We ran r2SCAN on Al4B2N2As3P (No. 1) and found that its unit-cell volume (Z = 1) is 178.5 Å³ and its volume per atom is 14.88 Å³. When Nb4Co4Ga2SbAs (I-4) is calculated with MACE-MPA-0 (machine-learned potential), the unit-cell volume is 390.1 Å³, the number of formula units Z is 2 and the volume per atom is 16.25 Å³.